compound, space group, theory, volume [Å³ per atom]
MnCo5Al4, P4/mmm, r²SCAN, 11.4